* Pt3Pd2, (110)-cut slab, ~8 Å thick ({100} of the parent cubic lattice), outermost Pd replaced by Ni: LDA calculated band gap 0.00 eV
* Al3PAsSb in No. 8, applied [010]–[001] shear of +4.5%: TPSSh calculated band gap 1.12 eV
* Ti2Mg5 in R-3m: PBEsol calculated band gap 0.00 eV
* CsGdO2 in No. 194: HSE06 calculated band gap 4.20 eV
* Ni3Ga2GeO8 in No. 198: r²SCAN+U calculated band gap 2.29 eV
* 9R-barium ruthenate, uniaxially strained by -0.8% along [0001]: SOGGA11 calculated band gap 0.00 eV
* TaC in I4/mmm: r2SCAN calculated band gap 0.00 eV
* Y3IrSn3 in C2/m: HSE06 calculated band gap 0.00 eV